DFT results

Fe4Ni2GeSi [P-4m2, No. 115] by r2SCAN + spin-orbit coupling -> MAE 0.0008 meV per magnetic atom, spin contribution to the magnetization 1.39 T